Calculated properties

| compound | symmetry | system | theory | remark | midgap formation energy [eV] |
|---|---|---|---|---|---|
| MgSiAsP | I212121 | Nb on Si's site, in the growth that favours it most | r2SCAN with HSE06 band edges | - | 2.42 |
| Lu<sub>2</sub>O<sub>3</sub> | Ia-3, cubic | F<sub>O</sub> defect, defect formation energy minimized over growth conditions | r2SCAN with HSE06 band edges | further charges may be stable | -1.36 |
| β-GeSe<sub>2</sub> | P2<sub>1</sub>/c, monoclinic | Se<sub>Ge</sub> defect, 4e site, x = 0.16, y = 0.5, z = 0.3, in the growth limit that most favours the defect | r2SCAN+rVV10 with HSE06 band edges | further charges may be stable | 1.36 |
| Tl<sub>3</sub>BS<sub>3</sub> | P2<sub>1</sub>/m, monoclinic | Tl<sub>i</sub> defect, defect formation energy minimized over growth conditions | r2SCAN with HSE06 band edges | From another starting structure this defect rearranged the whole cell, so a lower form exists, its energies are upper limits, and its levels may be wrong | 1.02 |
| monoclinic GaTe | C2/m, monoclinic | H<sub>i</sub> defect, defect formation energy minimized over growth conditions | r2SCAN+rVV10 with HSE06 band edges | - | 1.73 |
| Pb<sub>6</sub>B<sub>10</sub>O<sub>21</sub> | P-1, triclinic | v<sub>B</sub> defect, 2i site at (0.28, 0.83, 0.24), under the growth conditions most favorable for the defect | r2SCAN with HSE06 band edges | further charges may be stable | 1.81 |
| InAg<sub>2</sub>BS<sub>4</sub> | I-4, tetragonal | v<sub>S</sub> defect, defect formation energy minimized over growth conditions | r2SCAN with HSE06 band edges | - | 1.15 |
| ZnCd<sub>2</sub>MgSe<sub>4</sub> | I-4, tetragonal | F<sub>Se</sub> defect, defect formation energy minimized over growth conditions | r2SCAN+rVV10 with HSE06 band edges | - | 1.63 |
| Sn<sub>2</sub>HgMgP<sub>4</sub> | I-4, tetragonal | Li<sub>Mg</sub> defect, defect formation energy minimized over growth conditions | r2SCAN+rVV10 with HSE06 band edges | - | 0.51 |
| Ag<sub>2</sub>CaSiSe<sub>4</sub> | I222, orthorhombic | P<sub>Si</sub> defect, defect formation energy minimized over growth conditions | r2SCAN+rVV10 with HSE06 band edges | - | 0.97 |
| vacancy-ordered layered perovskite Bi<sub>2</sub>Cs<sub>3</sub>Br<sub>9</sub> | - | H<sub>i</sub> defect, defect formation energy minimized over growth conditions | r2SCAN+rVV10 with HSE06 band edges | further charges may be stable | 1.78 |
| Ca2PdO4 | Pbam | F on O's site, site 4h at 0.13 0.8 0.5, in equilibrium with the phases into which the crystal would decompose | r2SCAN with HSE06 band edges | further charges may be stable | 0.79 |
| CuBO<sub>2</sub> | I-42d, tetragonal | H<sub>i</sub> defect, defect formation energy minimized over growth conditions | r2SCAN with HSE06 band edges | - | 2.43 |
| NiAs-type BaO | P6<sub>3</sub>/mmc, hexagonal | v<sub>Ba</sub> defect, defect formation energy minimized over growth conditions | r2SCAN with HSE06 band edges | - | 0.28 |
| ordered SnTe<sub>0.5</sub>S<sub>1.5</sub> | C2/m, monoclinic | N<sub>S</sub> defect, 4i site at (0.03, 0, 0.83), under the growth conditions most favorable for the defect | r2SCAN+rVV10 with HSE06 band edges | - | 2.71 |
| Cd<sub>3</sub>TeS<sub>2</sub> | Fdd2, orthorhombic | S<sub>Cd</sub> defect, 16b site (0.02, 0.08, 0.51), under growth conditions most favorable to the defect | r2SCAN+rVV10 with HSE06 band edges | further charges may be stable | 2.42 |
| delafossite ScCuO<sub>2</sub> | R-3m, rhombohedral | v<sub>Sc</sub> defect, defect formation energy minimized over growth conditions | r2SCAN with HSE06 band edges | further charges may be stable | 0.81 |
| CuLa<sub>3</sub>GeSe<sub>7</sub> | P6<sub>3</sub>, hexagonal | N<sub>Se</sub> defect, 6c site (0.1, 0.58, 0.26), most favorable growth conditions for this defect | r2SCAN+rVV10 with HSE06 band edges | - | 2.29 |
| 4H-SiC | P63mc | interstitial Pt, in the growth that favours it most | r2SCAN with HSE06 band edges | further charges may be stable | 9.70 |
| ZnCs3H5 | I4/mcm | lithium replacing zinc (LiZn), chemical potentials set by the host's decomposition products | r2SCAN with HSE06 band edges | further charges may be stable | 1.02 |
| Ba3In2P4 | C2/c | La on Ba's site, site 4e at 0 0.1 0.25, in the growth that favours it most | r2SCAN+rVV10 with HSE06 band edges | - | 0.44 |
| SnAu<sub>2</sub>SrSe<sub>4</sub> | I222, orthorhombic | Li<sub>Sr</sub> defect, defect formation energy minimized over growth conditions | r2SCAN+rVV10 with HSE06 band edges | - | -0.03 |
| Al<sub>2</sub>SiTe | I-42d, tetragonal | N<sub>Te</sub> defect, defect formation energy minimized over growth conditions | r2SCAN+rVV10 with HSE06 band edges | - | 3.14 |
| CdCu<sub>2</sub>SiSeS<sub>3</sub> | Cm, monoclinic | Al<sub>Si</sub> defect, defect formation energy minimized over growth conditions | r2SCAN with HSE06 band edges | - | 0.51 |
| ZnBa<sub>2</sub>Sb<sub>2</sub> | Ibam, orthorhombic | La<sub>Ba</sub> defect, defect formation energy minimized over growth conditions | r2SCAN+rVV10 with HSE06 band edges | - | 0.47 |
| zinc-blende MgSe | F-43m, cubic | Zn<sub>Mg</sub> defect, defect formation energy minimized over growth conditions | r2SCAN+rVV10 with HSE06 band edges | - | 0.15 |
| BiSe<sub>2</sub> | C2/m, monoclinic | v<sub>Bi</sub> defect, defect formation energy minimized over growth conditions | r2SCAN+rVV10 with HSE06 band edges | - | 0.73 |
| InCa<sub>3</sub>P<sub>3</sub> | Pnma, orthorhombic | C<sub>P</sub> defect, 4c site (0.05, 0.25, 0.37), most favorable growth conditions for this defect | r2SCAN with HSE06 band edges | further charges may be stable | 2.33 |
| ZnTbCsSe<sub>3</sub> | Cmcm, orthorhombic | Cs<sub>Tb</sub> defect, defect formation energy minimized over growth conditions | r2SCAN+rVV10 with HSE06 band edges | further charges may be stable | 1.84 |
| InBa<sub>2</sub>SbSe<sub>5</sub> | Cmc2<sub>1</sub>, orthorhombic | H<sub>i</sub> defect, defect formation energy minimized over growth conditions | r2SCAN+rVV10 with HSE06 band edges | By its imaginary polar vibration the perfect crystal would distort at 0 K, and these numbers are for the undistorted form | 1.23 |
| Cd<sub>2</sub>HgMgS<sub>4</sub> | I-42m, tetragonal | Li<sub>Mg</sub> defect, defect formation energy minimized over growth conditions | r2SCAN+rVV10 with HSE06 band edges | - | 0.36 |
| CoBiSe | P2<sub>1</sub>3, cubic | v<sub>Co</sub> defect, defect formation energy minimized over growth conditions | r2SCAN with HSE06 band edges | further charges may be stable | 1.05 |